IrRuNb₆ in #200 by DFT-LDA => volume of the unit cell (Z = 1) 130.0 Å³
Ir₆TiHf₂Sc₃ in #65 by LDA+SOC => volume of the unit cell 381.6 Å³, number of atoms in the cell 24